Formula	Symmetry	Method	Reflectance (450 nm) [%]	Reflectance (550 nm) [%]	Reflectance (633 nm) [%]	Reflectance (650 nm) [%]
Pd7Bi	#225	DFT (r2SCAN)	59	61	67	67
Sr2ZrPd3Sb4	#115	DFT (r2SCAN)	38	40	39	41
Y8PtSe3S4	#166	DFT (r2SCAN)	30	36	43	46
BaAg4Al9	#140	DFT (r2SCAN)	67	70	70	70
ScMgIr2	#123	DFT (r2SCAN)	46	55	60	61
Y2AuGe	#38	DFT (r2SCAN)	49	47	51	50
Ba2Ag2Au3	Cmcm	DFT (r2SCAN)	43	52	56	56
Cs2RbPa2O7	I4/mmm	DFT (r2SCAN)	8	9	8	8
TiS5	#63	r2SCAN+rVV10	39	40	37	37
hafnium metal	#166	DFT (r2SCAN)	52	55	55	55
CuSc6Se5	C2/m	DFT (r2SCAN)	29	30	38	40
β1-NiZn	#123	DFT (r2SCAN)	43	58	60	61
Ti2Zn	Cmcm	DFT (r2SCAN)	59	57	53	54
La2CuGa7	P4mm	DFT (r2SCAN)	60	61	62	61
SrCa2AuN	#123	DFT (r2SCAN)	28	14	21	22
BaZnGa3	I-4m2	DFT (r2SCAN)	58	58	54	53
YIr2PdB	P4/mmm	DFT (r2SCAN)	50	53	51	50
Ca5Zn6	#65	DFT (r2SCAN)	67	70	76	77
ErNb6Sn5	R-3m	DFT (r2SCAN)	48	49	51	51
Ba2EuO4	I4/mmm	DFT (r2SCAN)	30	35	20	19
Ni3Sn2As2	R-3m	DFT (r2SCAN)	52	58	57	56
La5Ge2P2	Cmce	r2SCAN+rVV10	40	38	41	41
ScPd5S	#123	DFT (r2SCAN)	48	54	58	58
NbPdCu	#187	DFT (r2SCAN)	63	55	54	56